When LiBaAcIrO6 [F-43m] is calculated with r²SCAN, the μ0M is 0.00 T.
We ran r2SCAN+U on Mg14CoCrO16 [P4/mmm] and found that its μ0M is 0.23 T and its DOS spin polarization at EF is -58 %.
We ran r²SCAN on Sc6IrBi2 [P-62m] and found that its μ0M is 0.17 T and its DOS spin polarization at EF is 34 %.
We ran r²SCAN on LiSrCuF6 [P312] and found that its μ0M is 0.20 T.
We ran r2SCAN+rVV10 on RbCeS2 [R-3m] and found that its μ0M is 0.098 T.
We ran r2SCAN+rVV10 on C5H9EuN2O8 [C2221] and found that its μ0M is 0.26 T.
When Ti2CoPt [P4/mmm] is calculated with r²SCAN, the μ0M is 0.033 T and the DOS spin polarization at EF is 26 %.
When Cs2RbAmF6 [R-3m] is calculated with r²SCAN, the μ0M is 0.29 T.
When Ca2Ir3O8 [R-3m] is calculated with r²SCAN, the μ0M is 0.068 T and the DOS spin polarization at EF is -71 %.
We ran r²SCAN on Cs2CeNp3O12 [R-3m] and found that its μ0M is 0.034 T.
When La12Al7Si [I4/mcm] is calculated with r²SCAN, the μ0M is 0.013 T and the DOS spin polarization at EF is 9 %.